| crystal | space group | system | method | smaller of the magnetic-ion shares of the valence and conduction band edge states in DMFT, taken as 0 when no gap exists or a wide band sets it [%] |
|---|---|---|---|---|
| O4ReRu | Pnc2 | double counting: following, bands: r2scan, kelvin: 600 | r2SCAN+DMFT at 600 K | 0.00 |
| YFeSi2 | Cmcm | double counting: fixed, bands: r2scan, kelvin: 600 | r2SCAN+DMFT at 600 K with a fixed double counting | 0.00 |
| ScCoNiSn | F-43m | double counting: fixed, bands: r2scan, kelvin: 600 | r2SCAN+DMFT at 600 K with a fixed double counting | 0.00 |
| Ba2O4Ta | I4/mmm | - | PBEsol+DMFT at 600 K | 0.00 |